## Ca2BiTaO6 (P21/c)
DFT-PBE results
unit cell volume (20 atoms): 288.7 Å³
volume per atom: 14.43 Å³